Computed values

## Pb(IO3)2 (Pbcn)
r²SCAN+rVV10 results
average self-force constant of Pb: 86 N/m
average self-force constant of I: 576 N/m
average self-force constant of O: 194 N/m

## MnIn2F8 (C2/m)
r²SCAN+U results
average self-force constant of Mn: 171 N/m
average self-force constant of In: 310 N/m
average self-force constant of F: 116 N/m

## Mg2Sc3CrS8 (No. 166)
DFT (r2SCAN) results
average self-force constant of Mg: 103 N/m
average self-force constant of Sc: 142 N/m
average self-force constant of Cr: 154 N/m
average self-force constant of S: 127 N/m

## Ba2MnTiO6 (No. 166)
r²SCAN+U results
average self-force constant of Ba: 111 N/m
average self-force constant of Mn: 422 N/m
average self-force constant of Ti: 321 N/m
average self-force constant of O: 175 N/m